Calculated properties

compound & symmetry & case & measured & theory & remark & result \\
\hline
triclinic In$_2$TaF$_8$ & P-1 & - & - & r2SCAN+rVV10 & - & interband ε2 (0.5 eV) 0.00; interband ε2 (0.75 eV) 0.00; interband ε2 (1 eV) 0.08; interband ε2 (1.25 eV) 0.87; interband ε2 (1.5 eV) 0.83; interband ε2 (2 eV) 0.36 \\
orthorhombic silicon monophosphide & - & selenium-on-phosphorus substitution, position 4a, x/a = 0, y/b = 0.0, z/c = 0.64 & - & r2SCAN+rVV10 with HSE06 band edges & further charges may be stable & zero phonon line (hole capture at charge -1) 1.50 eV; relaxation energy (hole capture at charge -1) 0.85 eV; mean phonon energy (hole capture at charge -1) 17 meV; lower bound on the Huang Rhys factor (hole capture at charge -1) 49.7; classical barrier to nonradiative capture (hole capture at charge -1) 0.13 eV; emission peak if radiative (hole capture at charge -1) 0.65 eV \\
anatase titanium(IV) oxide & I4$_1$/amd & - & TiO2 (anatase, I41/amd): thermal conductivity 5.7 W/(m K) (300 nm polycrystalline sputtered film, through-thickness, electrical conductivity below 3 S/m, pulsed light heating thermoreflectance) & DFT-r2SCAN & - & mean lattice thermal conductivity at 300 K 11.68 W/(m K); mean lattice thermal conductivity at 300 K with a single isotope of each element 11.73 W/(m K) \\
InSe (0001) [P6$_3$/mmc]/cubic SnTe (111) heterojunction & - & - & - & r2SCAN+rVV10 with HSE06 band edges & - & valence offset (film less substrate) -1.60 eV; conduction offset (film less substrate) -0.738 eV \\
Tb3Pd4As4 & Immm & - & - & DFT-r2SCAN & - & plasma energy in r2SCAN 2.78 eV; resistivity at 300 K of a square wire 8 nm wide in r2SCAN 77.7 μΩ cm; phonon-limited resistivity at 77 K by Ziman's formula in r2SCAN 17.22 μΩ cm; Drude lifetime of the electrons at 300 K in r2SCAN 7.7 fs; rise of the phonon-limited resistivity with temperature at 300 K in r2SCAN 0.344 % per K; ratio of the highest to the lowest resistivity by direction in r2SCAN 2.98 \\
Cu2Al2TeS3 & C2 & N on Te's site, in the growth that favours it most & - & r2SCAN with HSE06 band edges & further charges may be stable & formation energy with Fermi level at valence band top (charge 0) 2.65 eV; formation energy with Fermi level at valence band top (charge -1) 3.18 eV \\
monoclinic K$_4$Na$_2$TeO$_6$ & P2$_1$/c & - & - & DFT-r2SCAN & - & electronic permittivity 2.84; ionic permittivity 6.39; refractive index 1.69; birefringence 0.018; reflectance below the gap 0.065; electronic polarisability 18.1 Å³ per formula unit \\
tetragonal Ra$_2$FeWO$_6$ & I4/mmm & - & - & r2SCAN+U & - & Neel temperature 12 K; mean field temperature 17 K; Curie Weiss temperature -34 K; magnon bandwidth 3.3 meV \\